DFT results

[r2SCAN + SOC] Ga4Ru5Cr (No. 123): MAE/V = 0.65 MJ/m³, MAE = 0.54 meV per magnetic atom
[r2SCAN + SOC] CoMnYB2 (No. 119): MAE/V = 1.19 MJ/m³, MAE = 0.45 meV per magnetic atom, μ₀H_K = 7.2 T, hardness parameter κ = 2.92, theoretical (BH)_max = 35 kJ/m³, spin contribution to the magnetization = 0.42 T
[r2SCAN + SOC] Al2IrMn (No. 139): MAE/V = -12.0 MJ/m³, MAE = -4.1 meV per magnetic atom
[r2SCAN + SOC] Ni4MnY2Ge3 (No. 115): MAE/V = 0.051 MJ/m³, MAE = 0.050 meV per magnetic atom
[r2SCAN + SOC] MnIrGe (Pnma): MAE/V = 1.41 MJ/m³, MAE = 0.40 meV per magnetic atom, μ₀H_K = 3.5 T, hardness parameter κ = 1.30, theoretical (BH)_max = 209 kJ/m³, spin contribution to the magnetization = 1.03 T
[r2SCAN + SOC] NbCrIr2 (P4/mmm): MAE/V = 9.84 MJ/m³, MAE = 3.6 meV per magnetic atom
[r2SCAN + SOC] Hf2Co2Ir (P4/mbm): MAE/V = 2.32 MJ/m³, MAE = 0.55 meV per magnetic atom
[r2SCAN + SOC] Ni9V2Sb (No. 123): MAE/V = 0.070 MJ/m³, MAE = 0.030 meV per magnetic atom
[r2SCAN + SOC] AuNiV (No. 107): MAE/V = 3.24 MJ/m³, MAE = 0.84 meV per magnetic atom
[r2SCAN + SOC] MnTl2RbCl5 (No. 140): MAE/V = 0.021 MJ/m³, MAE = 0.033 meV per magnetic atom
[r2SCAN + SOC] CrNaCs2F6 (No. 166): MAE/V = -0.0068 MJ/m³, MAE = -0.0072 meV per magnetic atom, spin contribution to the magnetization = 0.21 T
[r2SCAN + SOC] WNi5Rh2 (C2/m): MAE/V = 0.72 MJ/m³, MAE = 0.14 meV per magnetic atom
[r2SCAN + SOC] CsYVCl6 (P312): MAE/V = -0.0036 MJ/m³, MAE = -0.0067 meV per magnetic atom, spin contribution to the magnetization = 0.12 T
[r2SCAN + SOC] MnY2O2Se2 (No. 12): MAE/V = 0.25 MJ/m³, MAE = 0.20 meV per magnetic atom